Simulation summary

With r2SCAN+U+rVV10, we obtain for Tl2CrI6 [Fm-3m] a Fermi-level density of states g(E_F) in the presence of SOC of 0.65 per eV per atom.

With r²SCAN, we obtain for cubic BiMg23La6 [Fm-3m] a Fermi-level density of states g(E_F) in the presence of SOC of 0.60 per eV per atom.

With r²SCAN, we obtain for tetragonal W3VTa2 [P4/mmm] a Fermi-level density of states g(E_F) in the presence of SOC of 0.82 per eV per atom and a cohesive energy including spin-orbit coupling of 7.14 eV per atom.

Calculations on hexagonal AuPd3YB [P6/mmm] with r²SCAN yield a Fermi-level density of states g(E_F) in the presence of SOC of 0.37 per eV per atom.

Calculations on tetragonal Pt5Pd4Mn4 [I4/m] with r²SCAN yield a Fermi-level density of states g(E_F) in the presence of SOC of 0.57 per eV per atom.

Calculations on tetragonal Au4Sr2Ba [I-42d] with r²SCAN yield a Fermi-level density of states g(E_F) in the presence of SOC of 0.43 per eV per atom.

Calculations on rhombohedral Al3PtPd3Ge [R3] with r²SCAN yield a Fermi-level density of states g(E_F) in the presence of SOC of 0.23 per eV per atom.

With r²SCAN, we obtain for cubic CuPtSi [F-43m] a Fermi-level density of states g(E_F) in the presence of SOC of 0.40 per eV per atom and a cohesive energy including spin-orbit coupling of 4.95 eV per atom.

Calculations on orthorhombic TaZr3Si2 [Fmm2] with r²SCAN yield a Fermi-level density of states g(E_F) in the presence of SOC of 0.40 per eV per atom and a cohesive energy including spin-orbit coupling of 6.36 eV per atom.

Calculations on SrBiSb [P21/m] with r2SCAN+rVV10 yield a Fermi-level density of states g(E_F) in the presence of SOC of 0.16 per eV per atom.

Calculations on orthorhombic YGeTe4 [Cmc2_1] with r2SCAN+rVV10 yield a Fermi-level density of states g(E_F) in the presence of SOC of 0.32 per eV per atom.

With r²SCAN, we obtain for tetragonal Al2Ir2CoFeTi2 [P-4m2] a Fermi-level density of states g(E_F) in the presence of SOC of 0.15 per eV per atom and a cohesive energy including spin-orbit coupling of 5.65 eV per atom.

With r2SCAN+rVV10, we obtain for orthorhombic La3CaTe4 [Cmmm] a Fermi-level density of states g(E_F) in the presence of SOC of 0.55 per eV per atom.

With r²SCAN, we obtain for orthorhombic SnCu5Pd6 [Cmmm] a Fermi-level density of states g(E_F) in the presence of SOC of 0.22 per eV per atom.

Calculations on tetragonal Sn4ZnAu3Ca2 [P-4m2] with r²SCAN yield a Fermi-level density of states g(E_F) in the presence of SOC of 0.27 per eV per atom.

Calculations on tetragonal Pt6NiTi [P4/mmm] with r²SCAN yield a Fermi-level density of states g(E_F) in the presence of SOC of 0.97 per eV per atom and a cohesive energy including spin-orbit coupling of 5.53 eV per atom.